formula; symmetry; method; remark; total spin moment per formula unit [μB]
B2 DyCd; -; r²SCAN; other calculations of this phase find no net moment; 4.80
MgMnBr4; P2/m; r2SCAN+U+rVV10; -; 0.00
Th10Sn7; P-31m; GGA-PBE; -; 0.00
KCdCl3; Pnma; r²SCAN; -; 0.00
SiAs4Te7; P-3m1; rev-vdW-DF2; -; 0.00
RuOs3Si4; R3; r²SCAN; -; 0.00
Li4H(NH2)3; C2; HSE06; -; 0.00
delafossite CuCrO2; -; rev-vdW-DF2; in its own antiferromagnetic order; 0.00
NaMn5Cl12; C2/m; r2SCAN+U+rVV10; -; 24.00
Na2MnWO6; Fm-3m; r²SCAN; -; 0.00
Sr2BiVO6; P4/mmm; r2SCAN+rVV10; not the ground state; 0.98
CaY3H6; R-3m; r2SCANh; -; 0.00
Ba4Ru3O10; Cmce; r²SCAN; in its own antiferromagnetic order; 0.00
U2CrMn3; Ama2; GGA-PBE; -; 0.39
Ba3WP4; Pnma; r²SCAN; -; 0.00
MnFePdNi; P4mm; PW91; another spin order may be lower; 7.59
Sr3AlAs3; Cmce; r2SCAN+rVV10; -; 0.00
Ca4MgN; Cmcm; r2SCAN+rVV10; -; 0.28
BaSrCo3O5; Amm2; GGA-PBEsol; another spin order may be lower; 4.11
LaCd3P3; P63/mmc; r2SCAN+rVV10; -; 0.00
Y2Co2RhPb; C2/m; LDA (VWN); -; 0.43
Zr2Co2NiCuIn2; P-4m2; r²SCAN; -; 2.99
Zn2AlPN4; I-4; HSE06; -; 0.00
Fe3Co4Ga; P4/mmm; r²SCAN; -; 14.97